La₂Pd₃PtAl₂ in P3m1
functional: r²SCAN
orbital-resolved DOS at EF for La 5d (eV⁻¹ per La atom): 0.60
orbital-resolved DOS at EF for La 4f (eV⁻¹ per La atom): 0.091
orbital-resolved DOS at EF for Pd 4d (eV⁻¹ per Pd atom): 0.14
orbital-resolved DOS at EF for Pt 5d (eV⁻¹ per Pt atom): 0.16
orbital-resolved DOS at EF for Al 3p (eV⁻¹ per Al atom): 0.61

Ba₄Al₃Si₅ in P6̄m2
functional: r²SCAN
orbital-resolved DOS at EF for Ba 5d (eV⁻¹ per Ba atom): 0.66
orbital-resolved DOS at EF for Al 3p (eV⁻¹ per Al atom): 0.31
orbital-resolved DOS at EF for Si 3p (eV⁻¹ per Si atom): 0.22

Hg₃SnH₄ in P1̄
functional: r²SCAN
orbital-resolved DOS at EF for Hg 5d (eV⁻¹ per Hg atom): 0.007
orbital-resolved DOS at EF for Sn 5s (eV⁻¹ per Sn atom): 0.046
orbital-resolved DOS at EF for Sn 5p (eV⁻¹ per Sn atom): 0.50
orbital-resolved DOS at EF for H 1s (eV⁻¹ per H atom): 0.005

NdMn₁₂ in I4̄m2
functional: r²SCAN
orbital-resolved DOS at EF for Nd 5d (eV⁻¹ per Nd atom): 0.79
orbital-resolved DOS at EF for Mn 3d (eV⁻¹ per Mn atom): 0.31

ZrPd₂Au₂ in C2/m
functional: r²SCAN
orbital-resolved DOS at EF for Zr 4d (eV⁻¹ per Zr atom): 0.86
orbital-resolved DOS at EF for Pd 4d (eV⁻¹ per Pd atom): 0.18
orbital-resolved DOS at EF for Au 5d (eV⁻¹ per Au atom): 0.071

TiNi₆Sn in P4/mmm
functional: r²SCAN
orbital-resolved DOS at EF for Ti 3d (eV⁻¹ per Ti atom): 0.15
orbital-resolved DOS at EF for Ni 3d (eV⁻¹ per Ni atom): 0.29
orbital-resolved DOS at EF for Sn 5s (eV⁻¹ per Sn atom): 0.016
orbital-resolved DOS at EF for Sn 5p (eV⁻¹ per Sn atom): 0.19

La₂CuZn in Fm3̄m
functional: r²SCAN
orbital-resolved DOS at EF for La 5d (eV⁻¹ per La atom): 1.49
orbital-resolved DOS at EF for La 4f (eV⁻¹ per La atom): 0.11
orbital-resolved DOS at EF for Cu 3d (eV⁻¹ per Cu atom): 0.25
orbital-resolved DOS at EF for Zn 3d (eV⁻¹ per Zn atom): 0.022

RhTi₂Se₄ in C2/m
functional: r²SCAN
orbital-resolved DOS at EF for Rh 4d (eV⁻¹ per Rh atom): 0.92
orbital-resolved DOS at EF for Ti 3d (eV⁻¹ per Ti atom): 0.97
orbital-resolved DOS at EF for Se 4p (eV⁻¹ per Se atom): 0.17

RuPd₇ in Fm3̄m
functional: r²SCAN
orbital-resolved DOS at EF for Ru 4d (eV⁻¹ per Ru atom): 1.21
orbital-resolved DOS at EF for Pd 4d (eV⁻¹ per Pd atom): 1.27

Ti₃Fe₂₀B₆ in Fm3̄m
functional: r²SCAN
orbital-resolved DOS at EF for Ti 3d (eV⁻¹ per Ti atom): 0.55
orbital-resolved DOS at EF for Fe 3d (eV⁻¹ per Fe atom): 0.70
orbital-resolved DOS at EF for B 2p (eV⁻¹ per B atom): 0.21

Ti₈Ta₂Rh in C2/m
functional: r²SCAN
orbital-resolved DOS at EF for Ti 3d (eV⁻¹ per Ti atom): 0.98
orbital-resolved DOS at EF for Ta 5d (eV⁻¹ per Ta atom): 0.66
orbital-resolved DOS at EF for Rh 4d (eV⁻¹ per Rh atom): 0.17

Nb₃Mo₅ in Im3̄m
functional: r²SCAN
orbital-resolved DOS at EF for Nb 4d (eV⁻¹ per Nb atom): 0.31
orbital-resolved DOS at EF for Mo 4d (eV⁻¹ per Mo atom): 0.44